Computed values

According to r²SCAN's harmonic phonons, and in part a learned potential's expansion of a structure that it relaxed and DFT didn't, Sc2In4O9 (P-3c1) has a zero-point correction to E$_{g}$ calculated with r2SCAN phonons of -391 meV, a band-gap shift ΔE$_{g}$ at room temperature from the static-lattice value, using r2SCAN phonons of -489 meV and a rate of band-gap change with temperature around 300 K, using r2SCAN lattice dynamics of -0.642 meV/K.